Compound	Symmetry	Method	Result
Ag₂CuAuF₆	P1̄	r2SCAN meta-GGA	average Bader charge of Ag 0.79 e; average Bader charge of Cu 1.41 e; average Bader charge of Au 1.10 e; average Bader charge of F -0.68 e
CaPd3	I4/mmm	r2SCAN meta-GGA	average Bader charge of Ca 1.33 e; average Bader charge of Pd -0.44 e
C₁₄H₂₀N₂O₂	P2₁/c	r²SCAN+rVV10	average Bader charge of C 0.28 e; average Bader charge of H 0.03 e; average Bader charge of O -1.12 e; average Bader charge of N -1.16 e
TiCrRh6	P4/mmm	r2SCAN meta-GGA	average Bader charge of Ti 1.56 e; average Bader charge of Cr 1.03 e; average Bader charge of Rh -0.43 e
C8H5F	P21/c	r²SCAN+rVV10	average Bader charge of C 0.02 e; average Bader charge of F -0.70 e
TiNbCu₂Si₄	P4mm	r2SCAN meta-GGA	average Bader charge of Ti 1.30 e; average Bader charge of Nb 1.00 e; average Bader charge of Cu -0.24 e; average Bader charge of Si -0.46 e
Y₂CuGa₂Ge	P6̄m2	r2SCAN meta-GGA	average Bader charge of Y 1.71 e; average Bader charge of Cu -0.64 e; average Bader charge of Ga -0.80 e; average Bader charge of Ge -1.19 e
Al₄V₂O₉	P3̄c1	r²SCAN+U	average Bader charge of Al 2.59 e; average Bader charge of V 1.95 e; average Bader charge of O -1.58 e
CH3O3PSn	P21/c	r²SCAN+rVV10	average Bader charge of Sn 1.49 e; average Bader charge of H 0.06 e; average Bader charge of C -0.77 e; average Bader charge of P 3.68 e; average Bader charge of O -1.53 e
Ca₄ZnGa₃	Pmm2	r2SCAN meta-GGA	average Bader charge of Ca 1.33 e; average Bader charge of Zn -1.19 e; average Bader charge of Ga -1.37 e
Ba₂MgHfSe₅	Cmc2₁	r²SCAN+rVV10	average Bader charge of Ba 1.45 e; average Bader charge of Mg 1.64 e; average Bader charge of Hf 2.12 e; average Bader charge of Se -1.33 e
BiSbAs	Cm	r²SCAN+rVV10	average Bader charge of Bi 0.53 e; average Bader charge of Sb 0.03 e; average Bader charge of As -0.55 e
CaSnP	P4/nmm	r²SCAN+rVV10	average Bader charge of Ca 1.46 e; average Bader charge of Sn 0.10 e; average Bader charge of P -1.56 e
Sr3Ni2Sn4	C2/m	r2SCAN meta-GGA	average Bader charge of Sr 1.34 e; average Bader charge of Ni -0.60 e; average Bader charge of Sn -0.71 e
La₂NiRh₃	R3̄m	r2SCAN meta-GGA	average Bader charge of La 1.31 e; average Bader charge of Ni -0.28 e; average Bader charge of Rh -0.78 e
Sc₄AsP₂S	P2/m	r2SCAN meta-GGA	average Bader charge of Sc 1.70 e; average Bader charge of As -1.69 e; average Bader charge of P -1.81 e; average Bader charge of S -1.48 e